C15H15N5O3Zn in P-1 by r²SCAN+rVV10 => minimum nitrogen–hydrogen bond distance d_min 1.03 Å, minimum carbon–hydrogen bond distance d_min 1.08 Å, minimum carbon–oxygen bond distance d_min 1.26 Å, minimum carbon–nitrogen bond distance d_min 1.29 Å, smallest carbon–carbon separation d_min 1.37 Å, minimum zinc–nitrogen bond distance d_min 2.00 Å
Ti3Sn in Cmcm by r²SCAN => G 50 GPa
cesium hexafluororhenate(IV) in P-3m1 by r²SCAN shifted to the HSE06 gap => ordinary-ray index of refraction at a wavelength of 589 nm 1.57, refractive index n_c at 589 nm 1.55
Hg2RhV2S6 in C2/m by r²SCAN+rVV10 => minimum vanadium–sulfur bond distance d_min 2.31 Å, minimum rhodium–sulfur bond distance d_min 2.38 Å, smallest mercury–mercury separation d_min 2.77 Å
Nb2RuCu in Fm-3m by HSE => average DOS within approximately ±0.2 eV of the Fermi level 0.963 states/eV per atom, Fermi-surface average of v_F 3.312 10⁵ m/s
Ba5V5O14 in P-3m1 by r²SCAN => highest magnetic moment on any atom 1.65 μB, saturation magnetic polarisation J_s 0.03 T, E(lowest non-FM order) − E(FM) -16 meV per magnetic atom
CuFeCr4Se8 in F-43m by r²SCAN => mean phonon frequency 176 cm-1, Debye temperature from the mean phonon frequency 337 K, width of the largest phonon bandgap 13 cm-1, energy of zero-point lattice vibrations 32.7 meV per atom, specific heat at constant volume at 298 K 0.340 J/(g K)
MgCd2O3 in Cc by r²SCAN+rVV10 => volume 14 Å³/atom
LaCoRhGe2 in I-4m2 by r²SCAN => volume 18 Å³/atom
VMn5Ga2 in I4/mmm by r²SCAN => wavelength of the dip in reflectivity 410 nm, reflectivity at the bottom of the spectral dip 44 %
Ga4AlP2Sb3 in R3m by DFT-LDA => formation energy -0.2 eV atom⁻¹
Sr2FeWO6 in P-1 by r²SCAN+U => formation energy -2.7 eV atom⁻¹